GeBiSbTe₄ (#8), (100) plane strained biaxially by -3.6%; rev-vdW-DF2; calculated band gap: 0.00 eV; vs lab value: unstrained GeBiSbTe4 (trigonal, R-3m): band gap = 0.2 eV
GdHBrCl (#164); r²SCAN+rVV10; energy above hull: 0.0 meV/atom; cohesive energy: 4.27 eV/atom; density: 5.34 g/cm³